{"compound": "Na3ReO5", "space_group": "P3121", "method": "DFT (r2SCAN)", "nearest neighbours (Re–O) [Å]": 1.77, "nearest neighbours (Na–O) [Å]": 2.30}
{"compound": "BaPdIn(001) surface", "space_group": "C2/m", "system": "d_slab = 17.1 Å", "method": "hybrid DFT (HSE06)", "work function [eV]": 2.25}
{"compound": "V11Mo", "space_group": "Immm", "system": "[010] axis strained by +1.5%, remaining dimensions unchanged", "method": "DFT (PBEsol)", "density of states within about 0.4 eV of the Fermi level [states/eV per atom]": 1.530, "energy relative to the unstrained cell [meV/atom]": 2.897, "uniaxial stress, positive in tension [GPa]": 4.480}
{"compound": "Pnnm FeAs2(101) on I4mm Pb2ZrTiO6(110) [perovskite (100)]", "method": "r2SCAN+rVV10 with HSE06 band edges", "valence offset (film less substrate) [eV]": 1.86}